[PBE] Fe2CoPd [R3m]: cell volume (hexagonal axes, Z = 3) = 153.6 Å³, volume per atom = 12.80 Å³
[r2SCAN+U] Rb2UI2Cl4 [#139]: volume of the unit cell (18 atoms) = 683.1 Å³
[r2SCAN] Ti2VMoN2 [Imm2]: unit-cell volume (12 atoms) = 143.1 Å³
[MACE-MPA-0 (machine-learned potential)] SrAgO2 [P4/mmm]: conventional cell volume (4 atoms) = 61.35 Å³
[PBEsol] HfWTi2O8 [#65] (remark: doubtful): unit-cell volume (Z = 2) = 266.3 Å³
[PBEsol] HfNb3Pt4Ge4 [#6]: cell volume (12 atoms) = 191.1 Å³, volume per atom = 15.93 Å³
[r2SCAN+U] V5O11 [#2]: unit cell volume = 203.0 Å³, number of formula units Z = 1
[r2SCAN] Pt3Cu2In [#65]: unit-cell volume = 353.3 Å³, number of atoms in the cell = 24